Simulation summary

Task: estimate the DFT (PBEsol) result for FrRbAg2Te2 (P-3m1).
Answer: C13 11.19 GPa, C33 30.24 GPa, C44 11.80 GPa, νH 0.264, polycrystalline longitudinal sound velocity 2.775 km/s and transverse elastic wave velocity in the polycrystal 1.570 km/s